## 1T-PdTe2
r2SCAN+rVV10 results
layer exfoliation energy: 39.0 meV Å⁻²